Computed values

compound & space group & system & theory & remark & result \\
\hline
In6Se7 & P21/m & - & r²SCAN+rVV10 & - & In phonon band center 99 cm^-1; Se phonon band center 132 cm^-1 \\
delafossite EuCuO2 & - & - & r2SCAN & - & bulk modulus B 107 GPa \\
tetragonal NbP(103)/cubic ThTe(110) & - & - & r²SCAN+rVV10 & - & work of separation 2.09 J m-2; minimum atom–atom distance between film and substrate 2.72 Å; contact potential difference 2.38 eV \\
Ag6 F8 Sr1 & #148 & - & r2SCAN & - & total (electronic + ionic) dielectric constant 10.1 \\
Sr6Y2Al4O15 & C2 & - & r2SCAN & - & convex hull distance ΔE_hull 0.0 meV atom⁻¹; energy of cohesion 6.16 eV/atom; D_calc 4.50 g cm⁻³ \\
Al1 As3 Sr3 & #64 & V_Al center & HSE06 & further charges may be stable & charge-state transition level (3+/+) referenced to the VBM 0.29 eV; charge-state transition level (3+/+) under the CBM 1.30 eV; charge-state transition level (+/2-) referenced to the VBM 0.58 eV; charge-state transition level (+/2-) under the CBM 1.00 eV; charge-state transition level (2-/3-) referenced to the VBM 0.69 eV; charge-state transition level (2-/3-) under the CBM 0.90 eV \\
H4 Pa2 Te3 & #12 & - & r2SCAN & - & shortest Pa–H distance 2.14 Å; distance between nearest hydrogen atoms 2.18 Å; shortest H–Te distance 2.76 Å \\
amorphous Ge15Te45Se40 & - & - & r²SCAN+rVV10 & a learned potential made the glass & harmonic specific heat at 500 K 0.246 J g⁻¹ K⁻¹; harmonic specific heat at 600 K 0.247 J g⁻¹ K⁻¹ \\
Ba1 Ca1 La2 Ni1 & #123 & - & r2SCAN & - & dip position in the reflection spectrum 720 nm; reflectance at the dip 56 % \\
Al1 Nb1 O6 Sr2 & #123 & 67% unlike-species pairs, P4/mmm ordering & vdW-DF2 & doubtful: it includes the strain energy of another functional's geometry & total energy with respect to the Fm-3m-ordered phase 39.30 meV atom⁻¹ \\
Mg2CdZn2Te5 & C2 & temperature: 900, bands: hse06, carriers: holes, doping: 19 & AMSET without the carriers' screening of phonons (r²SCAN's bands fitted to HSE06's, with spin-orbit coupling) & - & Seebeck coefficient calculated with AMSET at 900 K and a hole concentration of 10¹⁹ cm⁻³ 446 μV K⁻¹; p-type PF_max (AMSET, 900 K) 11.9 μW/(cm K²); (S²σ)_max for hole doping along the highest-PF axis (AMSET, T = 900 K) 12.4 μW/(cm K²); best-to-worst-axis S²σ ratio at 900 K from AMSET, at the hole concentration that maximises the best-axis S²σ 1.1; peak p-type ZT at 900 K with an assumed lattice thermal conductivity 0.73 \\
Cs3 F1 Te1 & #221 & - & r²SCAN+rVV10 & - & ΔHf -1.97 eV/atom \\
Ge2 Ir1 Ni1 Sr2 & #72 & - & r²SCAN+rVV10 & - & reflectivity (450 nm) 30 %; reflectivity (550 nm) 43 %; reflectivity (633 nm) 52 %; reflectivity (650 nm) 53 % \\
Hf3Cu2 & I4/mmm & at 4 GPa & HSE06 & - & lowest zone-center optical phonon frequency (negative if imaginary) 87.91 cm^-1 \\
Y6ScGaN8 & P2/m & - & HSE06 & - & computed VBM–CBM gap 1.32 eV \\
Bi1 Cu2 La1 O2 Se2 & #99 & Ni_Cu center & r²SCAN with HSE06 band edges & - & charge-state transition level (+/0) referenced to the VBM 0.84 eV; charge-state transition level (+/0) under the CBM 0.17 eV \\